Computed values

Q: What does r²SCAN give for Co2V4C (space group Fd-3m)?
A: The theoretical energy gap is 0.00 eV.

Task: estimate the r²SCAN result for Hf3Ge2P (space group Immm).
Answer: reflectivity at 450 nm 51 %, reflectivity at 550 nm 47 %, reflectivity at 633 nm 46 % and reflectivity at 650 nm 46 %